First-principles data

wurtzite GaN, Ga–Fe complex (Ga<sub>i</sub>–Fe<sub>Ga</sub>)
functional: HSE06
remark: Fe_Ga–Ga_i(+3) has rearranged away from the named sites
complex binding energy for Fe<sub>Ga</sub>[0] + Ga<sub>i</sub>[+3] → (Fe<sub>Ga</sub>-Ga<sub>i</sub>)[+3] (energy released on pairing): 1.38 eV

α-Al<sub>2</sub>O<sub>3</sub>, O–Ga complex (O<sub>i</sub>–Ga<sub>Al</sub>)
functional: PBE0
complex binding energy for Ga<sub>Al</sub>[0] + O<sub>i</sub>[+1] → (Ga<sub>Al</sub>-O<sub>i</sub>)[+1] (energy released on pairing): 0.15 eV
complex binding energy for Ga<sub>Al</sub>[0] + O<sub>i</sub>[0] → (Ga<sub>Al</sub>-O<sub>i</sub>)[0] (energy released on pairing): 0.03 eV
complex binding energy for Ga<sub>Al</sub>[0] + O<sub>i</sub>[-2] → (Ga<sub>Al</sub>-O<sub>i</sub>)[-2] (energy released on pairing): 0.22 eV

α-quartz SiO<sub>2</sub>, F–F complex (F<sub>O</sub>–F<sub>O</sub>)
functional: HSE06
complex binding energy for Fermi level at the valence band maximum (energy released on pairing): -0.59 eV
complex binding energy for Fermi level in the middle of the gap (energy released on pairing): 0.45 eV
complex binding energy for Fermi level at the conduction band minimum (energy released on pairing): -0.82 eV

zinc-blende GaAs [F-43m], Zn on Ga's site next to a vacancy of Ga
functional: HSE06
remark: the host may rearrange around Zn_Ga–v_Ga(-1); Zn_Ga–v_Ga can rearrange into a lower defect; v_Ga can rearrange into a lower defect
complex binding energy for Zn<sub>Ga</sub>[-1] + Vac<sub>Ga</sub>[0] → (Zn<sub>Ga</sub>-Vac<sub>Ga</sub>)[-1] (energy released on pairing): 0.13 eV

zinc-blende InP [F-43m], Si–Si complex (Si<sub>In</sub>–Si<sub>In</sub>)
functional: HSE06
complex binding energy for Fermi level at the valence band maximum (energy released on pairing): -0.41 eV
complex binding energy for Fermi level in the middle of the gap (energy released on pairing): -0.41 eV
complex binding energy for Fermi level at the conduction band minimum (energy released on pairing): -0.41 eV
complex binding energy for neutral pair from neutral constituents (energy released on pairing): -0.41 eV

zircon (ZrSiO<sub>4</sub>), Al–Al complex (Al<sub>Si</sub>–Al<sub>Si</sub>)
functional: PBE0
remark: Al_Si–Al_Si(+2) can rearrange into a lower defect; the host may rearrange around Al_Si–Al_Si(+2)
complex binding energy for Al<sub>Si</sub>[+1] + Al<sub>Si</sub>[+1] → (Al<sub>Si</sub>-Al<sub>Si</sub>)[+2] (energy released on pairing): 0.92 eV

4H-SiC [P63mc], B on C's site next to interstitial C
functional: HSE06
complex binding energy for B<sub>C</sub>[-1] + C<sub>i</sub>[0] → (B<sub>C</sub>-C<sub>i</sub>)[-1] (energy released on pairing): 0.80 eV

bixbyite In<sub>2</sub>O<sub>3</sub> [Ia-3], C–C complex (C<sub>O</sub>–C<sub>O</sub>)
functional: HSE06
remark: C_O(+6) may not be converged; a level of C_O–C_O may be missing
complex binding energy for Fermi level in the middle of the gap (energy released on pairing): -0.85 eV

rutile GeO<sub>2</sub> [P4<sub>2</sub>/mnm], N–F complex (N<sub>O</sub>–F<sub>O</sub>)
functional: HSE06
complex binding energy for F<sub>O</sub>[+1] + N<sub>O</sub>[0] → (F<sub>O</sub>-N<sub>O</sub>)[+1] (energy released on pairing): 0.17 eV
complex binding energy for F<sub>O</sub>[+1] + N<sub>O</sub>[-1] → (F<sub>O</sub>-N<sub>O</sub>)[0] (energy released on pairing): 0.72 eV

ZnGaInO<sub>4</sub> [P2/m], vacancy–Sn complex (Vac<sub>In</sub>–Sn<sub>Ga</sub>), an ordered alloy
functional: HSE06
remark: Sn_Ga–v_In(+2) can rearrange into a lower defect; the host may rearrange around Sn_Ga–v_In(+2); a lower state of Sn_Ga–v_In(+2) may be missing; Sn_Ga–v_In can rearrange into a lower defect; the host may rearrange around v_In(0)
complex binding energy for Fermi level at the valence band maximum (energy released on pairing): 0.79 eV

MgO [Fm-3m], B on Mg's site next to N on O's site
functional: r2SCAN
complex binding energy for B<sub>Mg</sub>[+1] + N<sub>O</sub>[-1] → (B<sub>Mg</sub>-N<sub>O</sub>)[0] (energy released on pairing): 2.19 eV
complex binding energy for B<sub>Mg</sub>[-1] + N<sub>O</sub>[-1] → (B<sub>Mg</sub>-N<sub>O</sub>)[-2] (energy released on pairing): 1.58 eV

hafnon (HfSiO<sub>4</sub>), Y–B complex (Y<sub>Hf</sub>–B<sub>Si</sub>)
functional: r2SCAN
complex binding energy for B<sub>Si</sub>[+1] + Y<sub>Hf</sub>[-1] → (B<sub>Si</sub>-Y<sub>Hf</sub>)[0] (energy released on pairing): 0.70 eV
complex binding energy for B<sub>Si</sub>[0] + Y<sub>Hf</sub>[-1] → (B<sub>Si</sub>-Y<sub>Hf</sub>)[-1] (energy released on pairing): 0.20 eV
complex binding energy for B<sub>Si</sub>[-1] + Y<sub>Hf</sub>[-1] → (B<sub>Si</sub>-Y<sub>Hf</sub>)[-2] (energy released on pairing): -0.19 eV